Q: What does DFT-r2SCAN give for Tc3Al2 (P4/nmm)?
A: The electrical resistivity of a square nanowire 8 nm wide at 300 K (r2SCAN, with any SOC correction) is 28.0 uOhm cm, the Drude momentum relaxation time of electrons at 300 K in r2SCAN, with any spin-orbit coupling correction included is 16.9 fs, the electrical resistivity due to phonon scattering at 77 K in the Ziman approximation, using r2SCAN with any correction for spin-orbit interaction is 2.41 uOhm cm, the Drude plasma frequency calculated with r2SCAN is 3.61 eV, the r2SCAN phonon-limited temperature coefficient of resistivity α at 300 K with any correction for spin-orbit coupling is 0.388 % per K and the r2SCAN electrical resistivity anisotropy ratio (max/min, including any SOC correction) is 8.09.

Task: estimate the DFT-r2SCAN result for VAl10 (Fd-3m) (at 600 K).
Answer: frequency below which phonons contribute 50% of κ_L 64 cm⁻¹ and frequency below which phonons contribute 90% of κ_L 251 cm⁻¹

Q: What does DFT-r2SCAN give for Mg6Ni16As7 (Fm-3m)?
A: The Drude plasma frequency is 3.41 eV, the √⟨v_F²⟩ is 3.80 ×10⁵ m/s and the interconnect figure of merit ρλ is 17.2 ×10⁻¹⁶ Ω m².

Task: estimate the r2SCAN+rVV10 result for BiScSe3 (R3m).
Answer: second-order elastic constant C11 91.0 GPa, second-order elastic constant C12 26.8 GPa, second-order elastic constant C13 16.3 GPa, second-order elastic constant C33 46.5 GPa, second-order elastic constant C44 15.1 GPa and second-order elastic constant C14 -5.6 GPa

Task: estimate the r2SCAN and r2SCAN+rVV10 result for Sr2Ca2Sb2O (I4/mmm).
Answer: highest polar LO phonon frequency 350 cm⁻¹

Task: estimate the DFT-HSE06 result for antisite Si on the Be sublattice (SiBe) in BeCdSi2P4 (I-4) (remark: further charges may be stable).
Answer: (2+/1+) defect level above the top of the valence band 1.27 eV, (2+/1+) defect level below the bottom of the conduction band 0.79 eV, (1+/0) defect level above the top of the valence band 1.67 eV and (1+/0) defect level below the bottom of the conduction band 0.39 eV

Task: estimate the DFT-r2SCAN result for ZnP2N4 (R-3).
Answer: ab-plane effective electron mass 1.5 m0 and electron effective mass along the c axis 2.5 m0

Task: estimate the r2SCAN+rVV10 result for KSbSe2 (P-1).
Answer: second-order elastic constant C45 -0.4 GPa, second-order elastic constant C46 -2.4 GPa and second-order elastic constant C56 -0.3 GPa